Calculated properties

[r²SCAN with spin–orbit coupling] N2H9AsO4 (P21/c): VB spin splitting = 0.00 meV, valence-band spin-splitting coefficient α = 0.00 eV Å, spin-orbit-induced spin splitting in the conduction band = 0.00 meV, spin-splitting coefficient α for conduction electrons = 0.00 eV Å
[r²SCAN with spin–orbit coupling] Y2LiKCl8 (P2/m): VB spin splitting = 0.00 meV, valence-band spin-splitting coefficient α = 0.00 eV Å, spin-orbit-induced spin splitting in the conduction band = 0.00 meV, spin-splitting coefficient α for conduction electrons = 0.00 eV Å
[r²SCAN with spin–orbit coupling] Bi3Ca6As (P21/c): VB spin splitting = 0.00 meV, valence-band spin-splitting coefficient α = 0.00 eV Å, spin-orbit-induced spin splitting in the conduction band = 0.00 meV, spin-splitting coefficient α for conduction electrons = 0.00 eV Å
[r²SCAN with spin–orbit coupling] PbSrNa2Br6 (R3): VB spin splitting = 71 meV, spin-orbit-induced spin splitting in the conduction band = 85 meV, spin-splitting coefficient α for conduction electrons = 0.32 eV Å
[r²SCAN with spin–orbit coupling] TlNa2K3Cl6 (C2/m): VB spin splitting = 0.00 meV, valence-band spin-splitting coefficient α = 0.00 eV Å, spin-orbit-induced spin splitting in the conduction band = 0.00 meV, spin-splitting coefficient α for conduction electrons = 0.00 eV Å
[r²SCAN with spin–orbit coupling] rubidium metaphosphate (P21/c): VB spin splitting = 0.00 meV, valence-band spin-splitting coefficient α = 0.00 eV Å, spin-orbit-induced spin splitting in the conduction band = 0.00 meV, spin-splitting coefficient α for conduction electrons = 0.00 eV Å
[r²SCAN with spin–orbit coupling] C16H24N6O10 (P-1): VB spin splitting = 0.00 meV, valence-band spin-splitting coefficient α = 0.00 eV Å, spin-orbit-induced spin splitting in the conduction band = 0.00 meV, spin-splitting coefficient α for conduction electrons = 0.00 eV Å
[r²SCAN with spin–orbit coupling] GeSi2H (P-3m1): VB spin splitting = 0.00 meV, valence-band spin-splitting coefficient α = 0.00 eV Å, spin-orbit-induced spin splitting in the conduction band = 0.00 meV, spin-splitting coefficient α for conduction electrons = 0.00 eV Å
[r²SCAN with spin–orbit coupling] lithium orthovanadate (Pnma): VB spin splitting = 0.00 meV, valence-band spin-splitting coefficient α = 0.00 eV Å, spin-orbit-induced spin splitting in the conduction band = 0.00 meV, spin-splitting coefficient α for conduction electrons = 0.00 eV Å
[r²SCAN with spin–orbit coupling] MgTlBr2Cl (P4/mmm): VB spin splitting = 0.00 meV, valence-band spin-splitting coefficient α = 0.00 eV Å, spin-orbit-induced spin splitting in the conduction band = 0.00 meV, spin-splitting coefficient α for conduction electrons = 0.00 eV Å
[r²SCAN with spin–orbit coupling] potassium tricyanomethanide (P-1): VB spin splitting = 0.00 meV, valence-band spin-splitting coefficient α = 0.00 eV Å, spin-orbit-induced spin splitting in the conduction band = 0.00 meV, spin-splitting coefficient α for conduction electrons = 0.00 eV Å
[r²SCAN with spin–orbit coupling] Sc3AsO7 (C2221): VB spin splitting = 0.00 meV, spin-orbit-induced spin splitting in the conduction band = 0.00 meV
[r²SCAN with spin–orbit coupling] nitronium tetranitratoaurate (P21/c): VB spin splitting = 0.00 meV, valence-band spin-splitting coefficient α = 0.00 eV Å, spin-orbit-induced spin splitting in the conduction band = 0.00 meV, spin-splitting coefficient α for conduction electrons = 0.00 eV Å
[r²SCAN with spin–orbit coupling] BaSiF (R-3m): VB spin splitting = 0.00 meV, valence-band spin-splitting coefficient α = 0.00 eV Å, spin-orbit-induced spin splitting in the conduction band = 0.00 meV, spin-splitting coefficient α for conduction electrons = 0.00 eV Å
[r²SCAN with spin–orbit coupling] Na3ScB2O6 (P21/c): VB spin splitting = 0.00 meV, valence-band spin-splitting coefficient α = 0.00 eV Å, spin-orbit-induced spin splitting in the conduction band = 0.00 meV, spin-splitting coefficient α for conduction electrons = 0.00 eV Å
[r²SCAN with spin–orbit coupling] Na2Li2ZnTeO6 (C2): VB spin splitting = 0.00 meV, spin-orbit-induced spin splitting in the conduction band = 0.00 meV